First-principles data

crystal	space group	system	experiment	functional	result
ScPdZn	P-62m	-	-	a learned potential, harmonic, at constant volume, on a structure that the potential relaxed and DFT didn't	harmonic heat capacity at 298 K by a learned potential 71.4 J/(mol K)
tetragonal ordered In0.25Ga0.75P	P-4m2	-	-	PET-OMAD-S (machine-learned potential)	lowest optical phonon at the zone centre (negative if imaginary) 60.70 cm⁻¹; mean linear thermal expansion coefficient at 300 K 5.061 10⁻⁶/K; mean Grüneisen parameter at 300 K 0.653; heat capacity at constant pressure at 300 K 44.50 J/(mol K); entropy at 298.15 K 57.28 J/(mol K)
orthorhombic Cr2Fe3B4	Immm	-	-	a learned potential, quasi-harmonic to first order, at constant pressure, on a structure that the potential relaxed and DFT didn't	heat capacity at constant pressure at 300 K by a learned potential 163.8 J/(mol K)
Ni3Ga	Pm-3m	u: 6.8, j: 0.88, double counting: fixed, kelvin: 600	Ni3Ga (Cu3Au type, Pm-3m): band gap 0 eV (a metal, no gap), Sommerfeld coefficient 24 mJ/(mol K²)	PBEsol+DMFT at 600 K with U = 6.8 eV, J = 0.88 eV and a fixed double counting, paramagnetic	paramagnet's gap by DMFT 0.0 eV; mass enhancement by DMFT 1.5; electronic heat capacity coefficient γ by DMFT, per formula unit 20.2 mJ/(mol K²); paramagnet's largest lasting local moment along one axis by DMFT 0.2 μB; largest instantaneous local moment along one axis by DMFT 1.01 μB
rhombohedral ordered Sc0.5Ga0.5N	R-3m	-	-	PET-OMAD-S (machine-learned potential)	entropy at 298.15 K 35.86 J/(mol K)
cubic carbon (C)	Fd-3m	-	linear thermal expansion coefficient 1 10⁻⁶/K (diamond, 298 K), Grüneisen parameter 1.1 (diamond, 293 K, from expansion), heat capacity 6.11 J/(mol K) (diamond, 298 K), standard entropy 2.428 J/(mol K) (diamond, single crystal, 300 K)	DFT (PBE)	mean linear thermal expansion coefficient at 300 K 1.099 10⁻⁶/K; mean Grüneisen parameter at 300 K 0.768; heat capacity at constant pressure at 300 K 6.383 J/(mol K); entropy at 298.15 K 2.423 J/(mol K)
CdS	P63/mmc	-	CdS (greenockite, P63mc): standard entropy 16.8 cal/(mol K) (298.15 K)	DFT (PBEsol)	entropy at 298.15 K 77.72 J/(mol K)
rock-salt yttrium antimonide (YSb)	Fm-3m	-	-	DFT (PBEsol)	mean linear thermal expansion coefficient at 300 K 10.36 10⁻⁶/K; mean Grüneisen parameter at 300 K 1.447; heat capacity at constant pressure at 300 K 49.14 J/(mol K); entropy at 298.15 K 78.82 J/(mol K)
tetragonal Ir5Zn2AlB2	P4/mbm	-	-	a learned potential, quasi-harmonic to first order, at constant pressure, on a structure that the potential relaxed and DFT didn't	heat capacity at constant pressure at 300 K by a learned potential 222 J/(mol K)
Cr	Im-3m	-	linear thermal expansion coefficient 6.2 10⁻⁶/K (bcc, 293 K), Grüneisen parameter 1.3 (from cV/beta extrapolated to 0 K), heat capacity 23.35 J/(mol K) (bcc), standard entropy 23.8 J/(mol K) (bcc, 298 K)	DFT (PBE)	mean linear thermal expansion coefficient at 300 K 6.719 10⁻⁶/K; mean Grüneisen parameter at 300 K 1.613; heat capacity at constant pressure at 300 K 22.75 J/(mol K); entropy at 298.15 K 22.80 J/(mol K)
orthorhombic HfIrGe	Pnma	element: Ge	-	a learned potential, harmonic, on a structure that the potential relaxed and DFT didn't	ratio of the lowest phonon gap's upper edge to its lower (1 if there is no gap) by a learned potential 1.28; zero-point energy by a learned potential 28.3 meV per atom; vibrational entropy at 298 K by a learned potential 108.0 J/(mol K); mean frequency of Ge's vibrations by a learned potential 219 cm⁻¹; root-mean-square displacement of Ge along one axis at 298 K by a learned potential 0.065 Å
rock-salt rubidium iodide (RbI)	-	under 2 GPa	RbI (Fm-3m) at ambient pressure: linear thermal expansion coefficient 39.2 10⁻⁶/K (283 K), Grüneisen parameter 1.5 (expansion), heat capacity 53.18 J/(mol K) (298 K), standard entropy 118.4 J/(mol K) (298 K)	PET-OMAD-S (machine-learned potential)	mean linear thermal expansion coefficient at 300 K 24.63 10⁻⁶/K; mean Grüneisen parameter at 300 K 1.587; heat capacity at constant pressure at 300 K 51.08 J/(mol K); entropy at 298.15 K 109.30 J/(mol K)